Q: What does r2SCAN+rVV10 give for SrAgBr6 in P-1?
A: The electron mass (along [11−1]) is 4.5 m_e and the electron mass (at 19° from a) is 19 m_e.

Q: What does r2SCAN+rVV10 give for HgC₂NH₂I₂ in P1̄, triclinic?
A: The electron mass (at 6° from [11−1]) is 0.64 m_e, the electron mass (at 19° from b) is 3.4 m_e and the electron mass (at 19° from [111]) is 15 m_e.